First-principles data

compound & space group & functional & result \\
\hline
CdSe & Cmcm & r2SCAN+rVV10 & unit cell volume 197.5 Å³; number of formula units Z 4 \\
C1 Cr2 Lu2 Si2 & Fmmm, orthorhombic & r2SCAN+rVV10 & unit cell volume (Z = 4) 421.9 Å³ \\
As2 In3 N1 & I-4m2, tetragonal & PBEsol+D3(BJ) & unit cell volume 270.3 Å³; number of atoms in the cell 12; volume per atom 22.53 Å³ \\
CuZn2O3 & P63mc & MACE-MPA-0 (machine-learned potential) & unit cell volume (12 atoms) 146.6 Å³ \\
Fe3 Li4 O8 Ti1 & C2/m, monoclinic & r2SCAN+U & cell volume 295.0 Å³; number of atoms in the cell 32 \\
tungsten & Im-3m, cubic & r2SCAN & unit cell volume (2 atoms) 31.94 Å³ \\
Au1 Ni1 Pt8 & P4/m, tetragonal & r2SCAN & conventional cell volume (10 atoms) 151.6 Å³ \\
Hf6Zr2C & Pmn21 & r2SCAN & cell volume 373.1 Å³; number of formula units Z 2 \\